DFT results

Crystal	Symmetry	Functional	Result
Mg2HfO4	C2/m	DFT-r2SCAN	electron effective mass along the b axis 0.39 m_e; effective electron mass at 31° to the c direction 0.61 m_e; mn* at 31° to the bc-plane normal 0.92 m_e
BaMgAsH	P3m1	DFT-r2SCAN	electron effective mass in the ab plane 0.36 m_e; conduction-band effective mass along c 0.65 m_e
C18H15ClO4	P2_1	r2SCAN+rVV10	me* at 2° from [101] 7.0 m_e; electron effective mass along the b axis 16 m_e
Ba2SiP2	P2_1/c	r2SCAN+rVV10	effective electron mass along c* 0.32 m_e; electron effective mass along the b axis 0.53 m_e; electron effective mass along the a axis 0.75 m_e